Simulation summary

Calculations on the (112̄0) facet of trigonal LaRuSbO₆ in P312 (7.9 Å thick film) with r2SCAN+D3(BJ) (remark: doubtful: it includes the strain energy of another functional's geometry) yield a specific surface energy of 1.47 J/m².
Calculations on the (201̄) facet of monoclinic AgAlTeS in Cc with r²SCAN yield a specific surface energy of 0.40 J/m².
With r²SCAN, we obtain for the (112̄0) facet of hexagonal LuCuO₂ in P6₃/mmc a specific surface energy of 1.19 J/m².
Calculations on the (021) facet of orthorhombic TbDy₂Pd in Pnma with r²SCAN yield a specific surface energy of 1.13 J/m².
Calculations on the (001) facet of tetragonal CaB₂C₂ in I4/mcm with r²SCAN yield a specific surface energy of 1.39 J/m².
Calculations on the (113) surface of NiPd2CuAu4 in P4/mmm with GGA-PBEsol yield a specific surface energy of 1.46 J/m².
Calculations on the (0001) facet of trigonal Cr₅Ga in P3̄m1 with r²SCAN yield a specific surface energy of 2.36 J/m².
Calculations on the (010) facet of monoclinic LiBH₃ in P2₁/c with r2SCAN+rVV10 yield a specific surface energy of 0.34 J/m².
With r²SCAN, we obtain for the (001) facet of Ti3P-type La₃Ge in P4₂/n a specific surface energy of 0.82 J/m².
With r2SCAN+D3(BJ), we obtain for the (010) surface of La3Ir3Ga2 in Cmcm (11.8 Å film) a specific surface energy of 1.15 J/m².
Calculations on the (110) surface of MnCoAl2 in P4/mmm with r²SCAN yield a specific surface energy of 1.98 J/m².
Calculations on the (103) facet of orthorhombic Er₂TeS₂ in Immm with r2SCAN+rVV10 yield a specific surface energy of 0.67 J/m².
With GGA-PBEsol, we obtain for the (112̄0) facet of rhombohedral Sr₂P in R3̄m (8.8 Å thick film) a specific surface energy of 0.60 J/m².
With HSE, we obtain for the (010) facet of monoclinic LaO₂ in C2/m (10.2 Å thick film) a specific surface energy of 0.98 J/m².
With r2SCAN+rVV10, we obtain for the (110) facet of tetragonal ordered AlSb₀.₅As₀.₅ in P4̄m2 a specific surface energy of 1.03 J/m².
Calculations on the (331) surface of KNa2Sb in Fm-3m with r²SCAN yield a specific surface energy of 0.37 J/m².
Calculations on the (21̄0) facet of triclinic CuMn₂Ti₃(PO₄)₆ in P1 with r²SCAN (remark: may be polar) yield a specific surface energy of 0.67 J/m².
With RPBE, we obtain for the (101) surface of BaRu4Sn6 in I-42m a specific surface energy of 0.92 J/m².
Calculations on the (101̄0) facet of trigonal Nb₆CN₂ in P3̄1m (9.2 Å thick film) with GGA-PBEsol yield a specific surface energy of 2.97 J/m².
Calculations on the (100) facet of tetragonal HfCoSi in P4/nmm (9.2 Å thick film) with HSE (remark: doubtful: it includes the strain energy of another functional's geometry) yield a specific surface energy of 2.68 J/m².
With r2SCAN+rVV10, we obtain for the (116) surface of Ga2SbAs in I-42d a specific surface energy of 0.87 J/m².
Calculations on the (101) facet of tetragonal Ta₂Ge in I4/mcm (6.0 Å thick film) with HSE (remark: doubtful: it includes the strain energy of another functional's geometry) yield a specific surface energy of 2.37 J/m².
With r2SCAN+rVV10, we obtain for the (101) surface of YAlSeS2 in Pnma a specific surface energy of 0.77 J/m².
With r2SCAN+rVV10, we obtain for the (103) facet of tetragonal SbTe₃ in P4/mmm a specific surface energy of 0.32 J/m².